According to r²SCAN+rVV10 shifted to the HSE06 gap, C₅H₉Cl₄FeN₂ (P2₁, No. 4) has an onset of direct absorption at 1 per μm of 3.42 eV, a calculated onset above band gap of 0.03 eV, an onset of direct absorption at 10 per μm of 3.96 eV, a direct absorption at 589 nm of 0.00 per μm and an efficiency of an ideal solar cell 0.5 μm thick by direct absorption of 1.4 %.
At the r²SCAN+rVV10 level, Ac₂SiBr₂ (P3̄m1, No. 164) shows a bulk modulus of 26 GPa.
According to r²SCAN+D4, GaAl₃P₃As (Pmm2, No. 25) (remark: without LO-TO splitting) has a highest zone-center phonon of 469 cm-1.
At the r²SCAN+rVV10 level, NaSbH₂Cl₈ (C2/m, No. 12) shows a distance to the next valence band of 0.04 eV.
According to r²SCAN, KTl₂GaF₆ (Fm3̄m, No. 225) has a mean Bader charge (K) of 0.88 e, a mean Bader charge (Tl) of 0.89 e, a mean Bader charge (Ga) of 2.19 e and a mean Bader charge (F) of -0.81 e.
At the HSE06 level, Ac₂MgMoO₆ (P1̄, No. 2) shows a calculated least direct gap of 1.74 eV.
At the HSE06 + SOC level, free holes in BaBiO₂Cl (Cmcm, No. 63) shows a highest power factor over relaxation time (300 K) of 10 ×10¹⁰ W/(m K² s), a highest power factor over relaxation time (600 K) of 18 ×10¹⁰ W/(m K² s) and a highest power factor over relaxation time (900 K) of 24 ×10¹⁰ W/(m K² s).
According to r²SCAN+rVV10, CaMgCdCl₆ (P3̄1c, No. 163) has a quadrupole coupling size (Mg) of 0.062 MHz, a highest NQR line (Mg) of 0.018 MHz, a field gradient Vzz (Cd) of 1.13 ×10²¹ V/m², a field gradient's asymmetry (Cd) of 0.00, a field gradient Vzz (Cl) of -7.88 ×10²¹ V/m² and a field gradient's asymmetry (Cl) of 0.37.
According to r²SCAN+rVV10, Na4La3AcSe8 (R-3m) has a calculated band gap of 2.48 eV.
At the HISS level, Ca₄SeSF₄ (C2/m, No. 12) shows a calculated band gap of 4.65 eV.
According to r²SCAN+rVV10, Rb3Tl2AgBr6 (C2/m) has a volume of 35.3 Å³/atom.
According to r²SCAN, Y₂RuAu (P4/mmm, No. 123) has a field gradient Vzz (Y) of 2.52 ×10²¹ V/m², a field gradient's asymmetry (Y) of 0.71, a field gradient Vzz (Ru) of -7.22 ×10²¹ V/m², a field gradient's asymmetry (Ru) of 0.00, a quadrupole coupling size (Ru) of 80.3 MHz and a highest NQR line (Ru) of 24.1 MHz.